Calculated properties

compound; symmetry; theory; energy of formation [eV/atom]
Ga₁₀Hf₁₁; I4/mmm; DFT (r2SCAN); -0.56
GaNi₄Sn₃Y₂; P-4m2; DFT (r2SCAN); -0.53